crystal  symmetry  method  result
Y3Pt4Al4  Immm  r2SCAN  field gradient Vzz (Al) 1.38 ×10²¹ V/m²; field gradient's asymmetry (Al) 0.27; quadrupole coupling size (Al) 4.89 MHz; highest NQR line (Al) 1.45 MHz
C13H16N6O  P-1, triclinic  r2SCAN+rVV10  field gradient Vzz (O) 15.6 ×10²¹ V/m²; field gradient's asymmetry (O) 0.92; quadrupole coupling size (O) 9.64 MHz; highest NQR line (O) 2.59 MHz
ErAgPb  P-62m  r2SCAN  field gradient Vzz (Ag) -0.84 ×10²¹ V/m²; field gradient's asymmetry (Ag) 0.03
Ag2SrO2  I41/amd, tetragonal  r2SCAN  field gradient Vzz (O) -5.12 ×10²¹ V/m²; field gradient's asymmetry (O) 0.29; quadrupole coupling size (O) 3.17 MHz; highest NQR line (O) 0.936 MHz
Mg2Pd3Sn  Cmmm  r2SCAN  field gradient Vzz (Mg) -0.42 ×10²¹ V/m²; field gradient's asymmetry (Mg) 0.14; quadrupole coupling size (Mg) 2.02 MHz; highest NQR line (Mg) 0.604 MHz; field gradient Vzz (Sn) 8.10 ×10²¹ V/m²; field gradient's asymmetry (Sn) 0.06
Ag2SrAs2  P4/nmm, tetragonal  r2SCAN  field gradient Vzz (Sr) 1.74 ×10²¹ V/m²; field gradient's asymmetry (Sr) 0.00; quadrupole coupling size (Sr) 12.8 MHz; highest NQR line (Sr) 2.14 MHz
CaSrLi2Br6  R3, rhombohedral  r2SCAN+rVV10  field gradient Vzz (Sr) 1.96 ×10²¹ V/m²; field gradient's asymmetry (Sr) 0.00; quadrupole coupling size (Sr) 14.5 MHz; highest NQR line (Sr) 2.41 MHz; field gradient Vzz (Ca) 0.49 ×10²¹ V/m²; field gradient's asymmetry (Ca) 0.00
NpS2Cl2  C2/m  r2SCAN+rVV10  field gradient Vzz (Cl) -4.14 ×10²¹ V/m²; field gradient's asymmetry (Cl) 0.96; quadrupole coupling size (Cl) 8.17 MHz; highest NQR line (Cl) 4.67 MHz
LiCaGdS3  C2/m  r2SCAN  field gradient Vzz (Li) -0.137 ×10²¹ V/m²; field gradient's asymmetry (Li) 0.37; quadrupole coupling size (Li) 0.132 MHz; highest NQR line (Li) 0.068 MHz; field gradient Vzz (Ca) 1.32 ×10²¹ V/m²; field gradient's asymmetry (Ca) 0.91
PdMo3V4  P4/mmm, tetragonal  r2SCAN  field gradient Vzz (V) -1.34 ×10²¹ V/m²; field gradient's asymmetry (V) 0.91; quadrupole coupling size (V) 1.68 MHz; highest NQR line (V) 0.328 MHz; field gradient Vzz (Pd) -0.37 ×10²¹ V/m²; field gradient's asymmetry (Pd) 0.00
Pd3La2Ca2  R-3m, rhombohedral  r2SCAN  field gradient Vzz (Ca) -2.24 ×10²¹ V/m²; field gradient's asymmetry (Ca) 0.00; quadrupole coupling size (Ca) 2.21 MHz; highest NQR line (Ca) 0.473 MHz; field gradient Vzz (La) 7.73 ×10²¹ V/m²; field gradient's asymmetry (La) 0.00
TaFe4In  F-43m  r2SCAN  field gradient Vzz (Ta) 0.00 ×10²¹ V/m²; field gradient Vzz (Fe) -9.34 ×10²¹ V/m²; field gradient's asymmetry (Fe) 0.00; field gradient Vzz (In) 0.00 ×10²¹ V/m²